DFT results

## FeCoSn2 in P2/m
PBE results
volume of the unit cell: 210.1 Å³
number of formula units Z: 3
volume per atom: 17.51 Å³

## TaW4Mo in P-3m1
PBEsol results
unit-cell volume: 95.23 Å³
number of formula units Z: 1

## C8H18N3OP in P-1
r2SCAN+rVV10 results
unit cell volume (Z = 2): 526.4 Å³

## BaLu2S4 in Cmcm
r2SCAN results
cell volume V (Z = 4): 690.8 Å³

## HgCd3Te4 in I-42m
HSE06 results
conventional cell volume: 565.3 Å³
number of formula units Z: 2

## B2 RuTi in Pm-3m
PBE results
conventional cell volume: 29.21 Å³
number of atoms in the cell: 2

## RhIn2 in Fm-3m
rSCAN results
cell volume: 253.3 Å³
number of atoms in the cell: 12
volume per atom: 21.11 Å³

## SrSc2F8 in I-42m
r2SCAN results
cell volume V: 312.4 Å³
number of atoms in the cell: 22
volume per atom: 14.20 Å³

## padmaite (BiPdSe)
r2SCAN results
conventional cell volume: 274.2 Å³
number of atoms in the cell: 12

## spinel magnesium indium selenide
HSE06+D3 results
unit cell volume: 1427 Å³
number of formula units Z: 8

## RbAuSe in Cmcm
PBE results
volume of the unit cell: 426.2 Å³
number of formula units Z: 4

## Tb2Ir2Hg in Immm
r2SCAN results
volume of the conventional unit cell: 214.1 Å³
number of atoms in the cell: 10

## Pd5AgTe in P4/mmm
HSE06 results
volume of the unit cell: 120.0 Å³
number of atoms in the cell: 7

## Mg2ZnO3 in C2/m
r2SCAN results
conventional cell volume (24 atoms): 226.3 Å³
volume per atom: 9.430 Å³

## BaLu2Rh6 in P-3m1
PBE results
unit cell volume (Z = 2): 332.8 Å³
volume per atom: 18.49 Å³

## Nb3Ni2Si in Fd-3m
r2SCAN results
unit cell volume: 1387 Å³
number of atoms in the cell: 96